{"compound": "rhombohedral Nb3AsP6O24", "space_group": "R3, #146", "method": "r2SCAN", "vibrational entropy (50 K) [J/(mol K)]": 54, "vibrational entropy (100 K) [J/(mol K)]": 160, "vibrational entropy (200 K) [J/(mol K)]": 384, "vibrational entropy (298 K) [J/(mol K)]": 581, "vibrational entropy (600 K) [J/(mol K)]": 1034, "vibrational entropy (1000 K) [J/(mol K)]": 1428}
{"compound": "orthorhombic potassium monofluorophosphate (K2PO3F)", "space_group": "Pnma, #62", "method": "r2SCAN", "vibrational entropy (50 K) [J/(mol K)]": 25.2, "vibrational entropy (100 K) [J/(mol K)]": 70.7, "vibrational entropy (200 K) [J/(mol K)]": 138.6, "vibrational entropy (298 K) [J/(mol K)]": 187.6, "vibrational entropy (600 K) [J/(mol K)]": 289.8, "vibrational entropy (1000 K) [J/(mol K)]": 372.4}
{"compound": "rhombohedral La6BiO12", "space_group": "R-3, #148", "method": "r2SCAN", "vibrational entropy (50 K) [J/(mol K)]": 42, "vibrational entropy (100 K) [J/(mol K)]": 142, "vibrational entropy (200 K) [J/(mol K)]": 340, "vibrational entropy (298 K) [J/(mol K)]": 494, "vibrational entropy (600 K) [J/(mol K)]": 800, "vibrational entropy (1000 K) [J/(mol K)]": 1037}
{"compound": "monoclinic NdHo3S6", "space_group": "P2_1/m, #11", "method": "r2SCAN", "vibrational entropy (50 K) [J/(mol K)]": 35, "vibrational entropy (100 K) [J/(mol K)]": 106, "vibrational entropy (200 K) [J/(mol K)]": 232, "vibrational entropy (298 K) [J/(mol K)]": 321, "vibrational entropy (600 K) [J/(mol K)]": 488, "vibrational entropy (1000 K) [J/(mol K)]": 614}
{"compound": "orthorhombic CaInBr3", "space_group": "Cmcm, #63", "method": "r2SCAN+rVV10", "vibrational entropy (50 K) [J/(mol K)]": 59.0, "vibrational entropy (100 K) [J/(mol K)]": 121.0, "vibrational entropy (200 K) [J/(mol K)]": 199.0, "vibrational entropy (298 K) [J/(mol K)]": 247.0, "vibrational entropy (600 K) [J/(mol K)]": 333.0, "vibrational entropy (1000 K) [J/(mol K)]": 396.5}
{"compound": "In2AlAsSe3", "space_group": "Cm", "method": "r2SCAN+rVV10", "vibrational entropy (50 K) [J/(mol K)]": 43.4, "vibrational entropy (100 K) [J/(mol K)]": 104.3, "vibrational entropy (200 K) [J/(mol K)]": 196.7, "vibrational entropy (298 K) [J/(mol K)]": 259.7, "vibrational entropy (600 K) [J/(mol K)]": 377.3, "vibrational entropy (1000 K) [J/(mol K)]": 465.5}
{"compound": "tetragonal Hf(P2S6)2", "space_group": "I4_1/a, #88", "method": "r2SCAN", "vibrational entropy (50 K) [J/(mol K)]": 58, "vibrational entropy (100 K) [J/(mol K)]": 155, "vibrational entropy (200 K) [J/(mol K)]": 326, "vibrational entropy (298 K) [J/(mol K)]": 459, "vibrational entropy (600 K) [J/(mol K)]": 726, "vibrational entropy (1000 K) [J/(mol K)]": 937}
{"compound": "monoclinic Ge3AsP2", "space_group": "C2/m, #12", "method": "r2SCAN+rVV10", "vibrational entropy (50 K) [J/(mol K)]": 18.0, "vibrational entropy (100 K) [J/(mol K)]": 54.6, "vibrational entropy (200 K) [J/(mol K)]": 122.4, "vibrational entropy (298 K) [J/(mol K)]": 172.8, "vibrational entropy (600 K) [J/(mol K)]": 271.8, "vibrational entropy (1000 K) [J/(mol K)]": 346.8}
{"compound": "tetragonal PbZrO4", "space_group": "I4_1md, #109", "method": "r2SCAN", "vibrational entropy (50 K) [J/(mol K)]": 10.2, "vibrational entropy (100 K) [J/(mol K)]": 35.4, "vibrational entropy (200 K) [J/(mol K)]": 87.6, "vibrational entropy (298 K) [J/(mol K)]": 131.4, "vibrational entropy (600 K) [J/(mol K)]": 223.8, "vibrational entropy (1000 K) [J/(mol K)]": 297.6}
{"compound": "Sc(HCO2)3", "space_group": "R-3c", "method": "r2SCAN+rVV10", "vibrational entropy (50 K) [J/(mol K)]": 25, "vibrational entropy (100 K) [J/(mol K)]": 70, "vibrational entropy (200 K) [J/(mol K)]": 152, "vibrational entropy (298 K) [J/(mol K)]": 216, "vibrational entropy (600 K) [J/(mol K)]": 358, "vibrational entropy (1000 K) [J/(mol K)]": 488}
{"compound": "monoclinic CaY3Mn4O12", "space_group": "Pm, #6", "method": "r2SCAN+U", "vibrational entropy (50 K) [J/(mol K)]": 16, "vibrational entropy (100 K) [J/(mol K)]": 74, "vibrational entropy (200 K) [J/(mol K)]": 234, "vibrational entropy (298 K) [J/(mol K)]": 378, "vibrational entropy (600 K) [J/(mol K)]": 686, "vibrational entropy (1000 K) [J/(mol K)]": 930}
{"compound": "double perovskite Sr2NdSbO6", "method": "r2SCAN", "vibrational entropy (50 K) [J/(mol K)]": 19, "vibrational entropy (100 K) [J/(mol K)]": 68, "vibrational entropy (200 K) [J/(mol K)]": 162, "vibrational entropy (298 K) [J/(mol K)]": 237, "vibrational entropy (600 K) [J/(mol K)]": 393, "vibrational entropy (1000 K) [J/(mol K)]": 515}
{"compound": "monoclinic Ba4Ir3O10", "space_group": "P2_1/c, #14", "method": "r2SCAN", "vibrational entropy (50 K) [J/(mol K)]": 51, "vibrational entropy (100 K) [J/(mol K)]": 146, "vibrational entropy (200 K) [J/(mol K)]": 313, "vibrational entropy (298 K) [J/(mol K)]": 442, "vibrational entropy (600 K) [J/(mol K)]": 707, "vibrational entropy (1000 K) [J/(mol K)]": 916}
{"compound": "SiO2", "space_group": "I-42d", "method": "r2SCAN", "vibrational entropy (50 K) [J/(mol K)]": 3.0, "vibrational entropy (100 K) [J/(mol K)]": 10.2, "vibrational entropy (200 K) [J/(mol K)]": 26.4, "vibrational entropy (298 K) [J/(mol K)]": 41.7, "vibrational entropy (600 K) [J/(mol K)]": 79.2, "vibrational entropy (1000 K) [J/(mol K)]": 113.1, "experiment": "SiO2 (alpha, P3121): standard entropy = 41.84 J/(mol K) (298 K)"}
{"compound": "rhombohedral Rb2TiTeO6", "space_group": "R3, #146", "method": "r2SCAN", "vibrational entropy (50 K) [J/(mol K)]": 25, "vibrational entropy (100 K) [J/(mol K)]": 72, "vibrational entropy (200 K) [J/(mol K)]": 157, "vibrational entropy (298 K) [J/(mol K)]": 228, "vibrational entropy (600 K) [J/(mol K)]": 378, "vibrational entropy (1000 K) [J/(mol K)]": 500}
{"compound": "cubic HfNiGe", "space_group": "F-43m, #216", "method": "r2SCAN", "vibrational entropy (50 K) [J/(mol K)]": 6.3, "vibrational entropy (100 K) [J/(mol K)]": 26.4, "vibrational entropy (200 K) [J/(mol K)]": 64.5, "vibrational entropy (298 K) [J/(mol K)]": 91.5, "vibrational entropy (600 K) [J/(mol K)]": 141.9, "vibrational entropy (1000 K) [J/(mol K)]": 179.7}